Calculated properties

Compound  Space group  System  Theory  Theoretical band-gap energy [eV]
orthorhombic Y₃AsS₆  Cmc2₁, #36  -  HSE06  2.47
rhombohedral CsRb₃MgCr₃Cl₁₂  R3̄, #148  -  r2SCAN+rVV10  0.15
BiMg2O4  C2/m  -  r2SCAN  0.00
orthorhombic BeMg₂SeTe₂  Imm2, #44  biaxially strained by +2.4% in the (010) plane  AK13  3.28
tetragonal SrCdBiH  P4/nmm, #129  -  r2SCAN  0.75
rhombohedral TaNb₂WC₄  R3m, #160  ordering with R3m symmetry, 20% of pairs unlike  PBEsol+DMFT  0.00
tetragonal ordered Cd₂Se₀.₅S₀.₅Po  I4̄, #82  -  Hartree-Fock  6.05
MoMnFeGa  F-43m  -  r2SCAN  0.00
trigonal Ba₃MgGe₂O₈  P3̄m1, #164  -  GW (G0W0 from r2SCAN)  6.76
tetragonal TaCo₂  I4/mmm, #139  -  PBEsol+SOC  0.00
FrTiVF6  Imma  -  HSE06  1.70
Ru3Ga  Pm-3m  on the lattice of Fe3Ga  r2SCAN  0.00